First-principles data

crystal & symmetry & system & method & remark & result \\
\hline
Ca2YBiO6 & #146 & - & r2SCAN meta-GGA & - & ω_LO,max 649 cm^-1 \\
Sr3Ga2P4 & #15 & - & DD-RSH-CAM with spin-orbit coupling & - & calculated band gap 1.94 eV \\
LiTl2CuTe2 & Ibam & - & r2SCAN+rVV10 shifted to the HSE06 gap & - & calculated onset energy in excess of the band gap E_g 0.77 eV; direct optical absorption onset E_onset at 10 μm⁻¹ 1.84 eV; direct optical absorption coefficient α at λ = 589 nm 20 per μm; η_max of an ideal 0.5 μm thick solar cell (direct transitions only) 15.8 % \\
Ce2HfNbN5 & #36 & - & r2SCAN meta-GGA & - & D(E_F) with spin-orbit interaction 0.20 per eV per atom \\
Ba3MnS5 & #140 & - & r2SCAN+rVV10 & without LO-TO splitting & maximum zone-center phonon frequency (no LO-TO splitting) 444 cm^-1 \\
monoclinic TmO(OH) & - & - & r2SCAN meta-GGA & 4f levels left out & energy above hull (E_hull) 0.0 meV/atom; density ρ 8.08 g cm⁻³ \\
(100)-oriented HfZr2Si2 surface & #127 & outermost layer Si, subsurface Zr & r2SCAN meta-GGA & - & E_vac − E_F 3.97 eV \\
Ca2YMg6 & P6/mmm & - & r2SCAN meta-GGA & - & interband part of Im ε(ω) at a photon energy of 3 eV 5.5; interband part of Im ε(ω) at a photon energy of 5 eV 3.1 \\
VFePd2 & #123 & - & r2SCAN meta-GGA & - & plasma frequency 3.58 eV; root-mean-square Fermi velocity 3.44 ×10⁵ m/s; ρλ 16.1 ×10⁻¹⁶ Ω m²; smallest intraband plasma frequency 3.39 eV; maximum plasma frequency 3.95 eV; ρλ product along the best axis 13.3 ×10⁻¹⁶ Ω m² \\
La2Pd4BiAs3 & #115 & - & r2SCAN meta-GGA & - & real part of the relative permittivity at 633 nm 2.6; ε_2 at 633 nm 15 \\
Bi6ZnO7(PO4)2 & C2 & - & r2SCAN meta-GGA & - & electron effective mass along b 0.45 m₀; electron effective mass in a direction tilted 3 degrees from the perpendicular to the ab plane 0.71 m₀; effective electron mass at 3° to the a direction 4.3 m₀ \\
C3H18ClLaNO13P3 & Cc & - & r2SCAN+rVV10 & - & 2p-projected electron count per O site in the occupied bands 5.0; O 2p-band center vs. VBM (occupied states) -2.65 eV; 3p-projected electron count per Cl site in the occupied bands 5.6; Cl 3p-band center vs. VBM (occupied states) -0.59 eV \\
Ni2O(AsO4) & #15 & - & r2SCAN+U & - & formation enthalpy -1.24 eV per atom \\
AlN (10-10) with a BaNb7O9 (001) overlayer & - & - & r2SCAN+rVV10 with HSE06 band edges & this method failed a lab check: a barrier's change between two metals on one substrate & Schottky barrier Φ_n 3.11 eV; Schottky barrier Φ_p 2.53 eV \\
K2Cu3FeF12 & #1 & - & r2SCAN+U & - & mean Bader basin volume V_Bader of K 21.8 Å3; mean Bader basin volume V_Bader of Cu 8.3 Å3; mean Bader basin volume V_Bader of Fe 7.1 Å3; mean Bader basin volume V_Bader of F 14.7 Å3 \\
TlVBr4 & #12 & - & r2SCAN+U+rVV10 shifted to the HSE06 gap & - & refractive index at 589 nm for light polarized at 3° to a 2.21; index of refraction for b-polarized light (589 nm) 2.46; refractive index approximately perpendicular to (001) at a wavelength of 589 nm 2.72 \\